Computed values

SbP₅O₁₄ [Pnma], interstitial O (Oᵢ); HSE06; trap level Et − Ev (2+/0) 1.33 eV; trap depth Ec − Et (2+/0) 4.99 eV; trap level Et − Ev (0/2-) 1.60 eV; trap depth Ec − Et (0/2-) 4.72 eV
Sr₂ZnTiS₅ [Cmc2₁], S vacancy (V_{S}), 4a site at (0, 0.28, 0.04); r2SCAN with HSE06 band edges (remark: further charges may be stable; By its imaginary polar vibration the perfect crystal would distort at 0 K, and these numbers are for the undistorted form); trap level Et − Ev (2+/+) 0.91 eV; trap depth Ec − Et (2+/+) 0.36 eV